DFT results

- Cd2 K2 Po2 S1 (space group C2/m, monoclinic): M06-HF theoretical bandgap energy 6.56 eV
- Cl2 Sr1, neutral vacancy on the Cl sublattice, fluorite-type, net charge 0, unpaired electrons: 1: DFT (r2SCAN) (remark: this method missed its lab check) formation energy relative to ½ Cl$_{2}$(g) 4.85 eV